Calculated properties

formula & symmetry & system & theory & result \\
\hline
La2 Pd1 S3 & C2/c, #15 & holes & r²SCAN + spin-orbit coupling & thermopower S with 1e+18 carriers/cm³ at 900 K 692 μV/K; thermopower S with 1e+19 carriers/cm³ at 900 K 499 μV/K; thermopower S with 1e+20 carriers/cm³ at 900 K 301 μV/K; thermopower S with 1e+21 carriers/cm³ at 900 K 106 μV/K \\
Cu1 In1 O3 Se1 Sr2 & P4/nmm, #129 & - & HISS+SOC & frequency of the lowest Γ-point optical mode (negative values denote imaginary frequencies) -54.68 cm⁻¹ \\